First-principles data

LaScPb (I4/mmm) | DFT-PBEsol | cell volume V 350.3 Å³ | number of atoms in the cell 12